DFT results

compound; space group; method; inverse range of the screening [Å⁻¹]
La2BeGeO6; Fm-3m; a fit to the RPA's screening (on r²SCAN's bands); 1.52
Hf4Zn4Cd2Ba7O21; Cm; a fit to the RPA's screening (on r²SCAN's bands); 1.37